Crystal, Space group, Case, Theory, Result
Nb6RuIr, Pm-3, 193Ir Mössbauer spectrum, r2SCAN, chemical isomer shift of Ir relative to iridium metal 1.71 mm/s; Ir Mössbauer ΔE_Q 0.00 mm/s
W₂Ru₅Ir intermetallic, I4/mmm, 193Ir Mössbauer spectrum, r2SCAN, chemical isomer shift of Ir relative to iridium metal 1.18 mm/s
Ni9IrPt2, P4/mmm, 193Ir Mössbauer spectrum, r2SCAN, chemical isomer shift of Ir relative to iridium metal 0.71 mm/s
Rh₆IrCu intermetallic, P4/mmm, 193Ir Mössbauer spectrum, r2SCAN, chemical isomer shift of Ir relative to iridium metal 0.75 mm/s
IrPt₂Cu intermetallic, R-3m, 193Ir Mössbauer spectrum, r2SCAN, chemical isomer shift of Ir relative to iridium metal -0.36 mm/s
barium silver iridium oxide (Ba₂AgIrO₆), Fm-3m, 193Ir Mössbauer spectrum, r2SCAN, chemical isomer shift of Ir relative to iridium metal 0.93 mm/s; Ir Mössbauer ΔE_Q 0.00 mm/s
cerium iridium silicide (CeIrSi₃), I4mm, 193Ir Mössbauer spectrum, r2SCAN, chemical isomer shift of Ir relative to iridium metal 0.70 mm/s
FeRhIrZn intermetallic, F-43m, 193Ir Mössbauer spectrum, r2SCAN, chemical isomer shift of Ir relative to iridium metal -0.43 mm/s; Ir Mössbauer ΔE_Q 0.00 mm/s
Ir₂Y₆Te₃Se, C2/m, 193Ir Mössbauer spectrum, r2SCAN+rVV10, chemical isomer shift of Ir relative to iridium metal 3.29 mm/s
Ta2V3Ir, P63/mmc, 193Ir Mössbauer spectrum, r2SCAN, chemical isomer shift of Ir relative to iridium metal 2.15 mm/s
cerium iridium boride (CeIr₄B₄), P4₂/n, 193Ir Mössbauer spectrum, r2SCAN, chemical isomer shift of Ir relative to iridium metal 0.13 mm/s
rhodium iridium selenide (RhIrSe₆), P-1, 193Ir Mössbauer spectrum, r2SCAN, chemical isomer shift of Ir relative to iridium metal -0.75 mm/s
Zr3Ir2CuAl3, P-62m, 193Ir Mössbauer spectrum, r2SCAN, chemical isomer shift of Ir relative to iridium metal 1.72 mm/s
TaIrCuAl intermetallic, F-43m, 193Ir Mössbauer spectrum, r2SCAN, chemical isomer shift of Ir relative to iridium metal 1.41 mm/s; Ir Mössbauer ΔE_Q 0.00 mm/s
Ca₂NiIr intermetallic, R3m, 193Ir Mössbauer spectrum, r2SCAN+rVV10, chemical isomer shift of Ir relative to iridium metal 2.24 mm/s
Sr₂IrAl₃ intermetallic, P6₃/mmc, 193Ir Mössbauer spectrum, r2SCAN, chemical isomer shift of Ir relative to iridium metal 0.31 mm/s
NiIr₂Zn₄ intermetallic, I4/mmm, 193Ir Mössbauer spectrum, r2SCAN, chemical isomer shift of Ir relative to iridium metal -0.68 mm/s
Hf₂RhIr intermetallic, Cmcm, 193Ir Mössbauer spectrum, r2SCAN, chemical isomer shift of Ir relative to iridium metal 2.30 mm/s
Sr3IrZn3, C2/m, 193Ir Mössbauer spectrum, r2SCAN, chemical isomer shift of Ir relative to iridium metal 1.21 mm/s